Au₄BiSb₃Sr₄ (P4̄3m) was studied in DFT-PBEsol, where its unit cell volume equals 337.3 Å³, its number of formula units Z equals 1 and its volume per atom equals 28.11 Å³.
Within DFT-r2SCAN, Gd₃O₆Ru (Ia3̄) is found to have a unit cell volume of 1156 Å³, a number of formula units Z of 8 and a volume per atom of 14.45 Å³.
AgCu₂Sn (F4̄3m) was studied in MACE-MPA-0 (machine-learned potential), where its unit cell volume equals 261.7 Å³ and its number of formula units Z equals 4.
ordered TlAlSe₀.₅S₁.₅ (C2/m) was studied in DFT-PBEsol, where its unit cell volume equals 889.7 Å³, its number of atoms in the cell equals 32 and its volume per atom equals 27.80 Å³.
Within DFT-r2SCAN, O₁₂Pb₃Sn₅ (P1) is found to have a unit cell volume (20 atoms) of 295.7 Å³.
Within DFT-PBEsol, cobalt aluminide (P3̄m1) is found to have a unit cell volume (4 atoms) of 49.75 Å³.
half-Heusler NiSnTh was studied in r2SCAN+rVV10, where its unit cell volume (Z = 4) equals 279.2 Å³.
Within GFN1-xTB (tight binding), NbMoS3Se (P3m1) (remark: doubtful: it relaxed to a cell whose proportions differ from the given one's by over 8%) is found to have a unit cell volume of 104.5 Å³, a number of formula units Z of 1 and a volume per atom of 17.41 Å³.
Within r2SCAN+rVV10, AuGeNbO₅ (P2₁/c) is found to have a unit cell volume (Z = 4) of 423.7 Å³.
Ag₂CsSc₃Te₆ (C2/m) was studied in r2SCAN+rVV10, where its unit cell volume (Z = 2) equals 745.0 Å³ and its volume per atom equals 31.04 Å³.
Within DFT-r2SCAN, AuGeLiS₂Se₂Sr (P1) is found to have a unit cell volume (8 atoms) of 191.8 Å³ and a volume per atom of 23.97 Å³.
Li₃Nb₄O₁₂ (P1) was studied in r2SCAN+rVV10, where its unit cell volume equals 212.4 Å³, its number of formula units Z equals 1 and its volume per atom equals 11.18 Å³.
Within MACE-MPA-0 (machine-learned potential), rock-salt CaS (Fm-3m) is found to have a unit cell volume of 187.5 Å³ and a number of formula units Z of 4.
Within HISS, Cu₂LaNi₃ (P6/mmm) is found to have a unit cell volume (Z = 1) of 87.55 Å³.
Within r2SCAN+rVV10, Al₄Pt₂Ru (R3m) is found to have a unit cell volume (hexagonal axes, Z = 3) of 311.6 Å³.
CaPtSn (Pnma) was studied in DFT-r2SCAN, where its unit cell volume equals 268.6 Å³ and its number of atoms in the cell equals 12.
Within DFT-r2SCAN, zinc(II) selenide (R3m) is found to have a unit cell volume (hexagonal axes, Z = 9) of 409.5 Å³.
Within PET-OMat-S (machine-learned potential), MgPb₃S₄ (C2/m) is found to have a unit cell volume (Z = 2) of 397.5 Å³.
Au₄Mn (I4/m) was studied in DFT-PBEsol, where its unit cell volume equals 163.8 Å³, its number of formula units Z equals 2 and its volume per atom equals 16.38 Å³.
Within HSE06+D3, C2HgN2Se2 (P21/c) is found to have a unit cell volume (14 atoms) of 316.6 Å³.
HfPt2B2 (I4/mmm) was studied in DFT (LDA), where its unit cell volume equals 121.7 Å³ and its number of formula units Z equals 2.
Sc6C2O (Pnnm) was studied in DFT-r2SCAN, where its unit cell volume (18 atoms) equals 295.2 Å³ and its volume per atom equals 16.40 Å³.
Within DFT-HSE06, AgCa₂S₄Sb (P2/m) is found to have a unit cell volume of 178.9 Å³ and a number of formula units Z of 1.
Ni₃Os₃P₄Sc (P6̄) was studied in DFT-PBEsol, where its unit cell volume equals 140.8 Å³ and its number of formula units Z equals 1.